Calculated properties

Ru4SiGe (Pmc21), 1 + 1 superlattice by GGA-PBEsol => formation energy -0.27 eV/atom
Sn3BiSbSe6 (P312, No. 149) by LDA+SOC (remark: doubtful: it includes the strain energy of another functional's geometry) => formation energy -0.28 eV/atom
Cd4AsPBr2 (I-42m, No. 121) by r2SCAN+rVV10 => formation energy -0.44 eV/atom
RhNbF8 (R-3m, No. 166) by r2SCAN+rVV10 => formation energy -2.55 eV/atom
AgScSiSe4 (I-4, No. 82) by PET-OMAD-S (machine-learned potential) => formation energy -0.70 eV/atom
BOF (Cm, No. 8) by r2SCAN+rVV10 => formation energy -2.71 eV/atom; vs lab value: B3O3F3 (phase not stated): formation enthalpy -2454 kJ/mol (298.15 K, solution calorimetry)
ordered Mg0.125Cd0.5Hg0.375Te (P3m1, No. 156) by N12 => formation energy -0.32 eV/atom
PtHg2 (P4/mmm) by r2SCAN+D3 => formation energy -0.09 eV/atom; vs lab value: formation enthalpy -5.5 kcal/mol, or -0.0795 eV/atom
AgBe2Cl6 (C2/c) by r²SCAN => formation energy -1.21 eV/atom
Sr2IrBiN (P4/mmm, No. 123) by r2SCAN+rVV10 => formation energy -0.78 eV/atom
GeBi2S2Te2 (R3m, No. 160), 2D form, 1L by r²SCAN (remark: doubtful: it includes the strain energy of another functional's geometry) => formation energy -0.20 eV/atom
CsTmSiS4 (P212121, No. 19) by r2SCAN+rVV10 => formation energy -1.68 eV/atom
NiCo3F8 (P1, No. 1) by r2SCAN+U => formation energy -2.24 eV/atom
La2Pd3Ga9 (C2/c, No. 15) by r²SCAN => formation energy -0.65 eV/atom
Lu3NbO7 (Cmcm, No. 63) by optB86b-vdW (remark: doubtful: it includes the strain energy of another functional's geometry) => formation energy -3.51 eV/atom
Na2Ag2CdCl6 (C2/m, No. 12) by r²SCAN => formation energy -1.36 eV/atom
Ba8SbP3I4 (R-3m, No. 166) by r2SCAN+rVV10 => formation energy -1.69 eV/atom
Ca3Al2Ge4 (C2/m, No. 12) by r²SCAN => formation energy -0.54 eV/atom
Na19Sm13Bi8O40 (P1) by r2SCAN+rVV10 => formation energy -2.43 eV/atom
Cu2ZnSi0.875Ge0.125S4 (Pmn21, No. 31), randomly mixed alloy by r²SCAN => formation energy -0.66 eV/atom
ordered Ga0.5Al0.5BN2 (R3m, No. 160) by BLYP => formation energy -0.67 eV/atom
Cd3BN3 (P4/mmm, No. 123) by SevenNet-l3i5 (machine-learned potential) => formation energy 0.17 eV/atom
YMg3Ga2 (P6/mmm) by r²SCAN => formation energy -0.22 eV/atom
TiVWMn (F-43m, No. 216) by MACE-MPA-0 (machine-learned potential) => formation energy -0.12 eV/atom